Simulation summary

1. Ca₂V₂O₇ (calcium pyrovanadate) in #2, Ca 2p level, reference: calcium, in space group 225: DFT-r2SCAN EB referred to the valence-band maximum (VBM) 343.94 eV, binding energy shift ΔEB -2.26 eV, initial-state contribution to the binding energy shift -5.00 eV, final-state relaxation component of ΔBE 2.74 eV
2. ordered PbZr₀.₂₅Ti₀.₇₅O₃ in #107, Zr 3d level, reference: zirconium, in space group 194: DFT-r2SCAN EB referred to the valence-band maximum (VBM) 179.74 eV, binding energy shift ΔEB 0.94 eV, initial-state contribution to the binding energy shift -1.03 eV, final-state relaxation component of ΔBE 1.97 eV